{"formula": "BeBr2", "sg": "Ibam", "xc": "rev-vdW-DF2", "formation enthalpy [eV per atom]": -1.25, "lab value": "formation enthalpy -88.4 kcal/mol (298 K)"}
{"formula": "AuInPtSn", "sg": "No. 156", "xc": "PET-MAD-S 1.6 (machine-learned potential)", "formation enthalpy [eV per atom]": -0.42}
{"formula": "Au2Eu", "sg": "No. 74", "xc": "DFT (r2SCAN)", "formation enthalpy [eV per atom]": -0.82}
{"formula": "H-phase CSTi2", "xc": "DFT (LDA)", "remark": "doubtful: it includes the strain energy of another functional's geometry", "formation enthalpy [eV per atom]": -1.47}
{"formula": "F4Re", "sg": "No. 13", "xc": "r2SCAN+rVV10", "formation enthalpy [eV per atom]": -2.13}
{"formula": "Zn2(NH2)Br3", "sg": "Pc", "xc": "r2SCAN+rVV10", "formation enthalpy [eV per atom]": -0.79}
{"formula": "Au2K", "sg": "No. 139", "xc": "DFT-PBE", "formation enthalpy [eV per atom]": -0.23}
{"formula": "Br3Cl3Cs2PbSn", "sg": "No. 6", "xc": "DFT (LDA)", "remark": "doubtful: it includes the strain energy of another functional's geometry", "formation enthalpy [eV per atom]": -1.55}
{"formula": "ordered Mg0.8Zn0.2S", "sg": "No. 166", "xc": "r2SCAN+rVV10", "formation enthalpy [eV per atom]": -1.49}
{"formula": "DyGa", "sg": "Cmcm", "xc": "DFT-PBE", "formation enthalpy [eV per atom]": -0.63}
{"formula": "BaH2O2", "sg": "No. 4", "xc": "r2SCAN+rVV10", "formation enthalpy [eV per atom]": -1.97, "lab value": "BaH2O2 (phase not stated): formation enthalpy -946.4 kJ/mol (298 K)"}
{"formula": "tavorite-type FFeLiO4P", "xc": "DFT (r2SCAN)", "formation enthalpy [eV per atom]": -2.38}
{"formula": "MgMn3S4", "sg": "Pm-3m", "xc": "DFT (r2SCAN)", "formation enthalpy [eV per atom]": -1.23}
{"formula": "Cl5CoTl3", "sg": "No. 17", "xc": "r2SCAN+U", "formation enthalpy [eV per atom]": -1.12}
{"formula": "FNTh", "sg": "No. 164", "xc": "r2SCAN+D4", "formation enthalpy [eV per atom]": -3.12}
{"formula": "H2InTi7", "sg": "No. 187", "xc": "DFT-PBEsol", "formation enthalpy [eV per atom]": -0.19}
{"formula": "AgCuLu2Se4", "sg": "No. 31", "xc": "r2SCAN+D4", "formation enthalpy [eV per atom]": -1.34}
{"formula": "In4AlGa3S4Se4", "sg": "Pm", "xc": "r2SCAN+D4", "remark": "doubtful: it includes the strain energy of another functional's geometry", "formation enthalpy [eV per atom]": -0.73}
{"formula": "Ca2IPdSi", "sg": "No. 160", "xc": "DFT (r2SCAN)", "formation enthalpy [eV per atom]": -1.15}
{"formula": "Fe4Nb3Sb4V", "sg": "No. 215", "xc": "DFT-PBEsol", "formation enthalpy [eV per atom]": -0.37}
{"formula": "cubic HfO2", "sg": "No. 225", "xc": "hybrid DFT (HSE06)", "formation enthalpy [eV per atom]": -3.56, "lab value": "HfO2 (phase not stated): formation enthalpy -1113 kJ/mol (298 K)"}
{"formula": "B2Co3Lu", "sg": "No. 191", "xc": "DFT (r2SCAN)", "formation enthalpy [eV per atom]": -0.44}
{"formula": "B6TiZr2", "sg": "No. 166", "xc": "DFT-PBE", "formation enthalpy [eV per atom]": -1.00}
{"formula": "beta-Ni2O7P2", "xc": "r2SCAN+U", "formation enthalpy [eV per atom]": -2.09}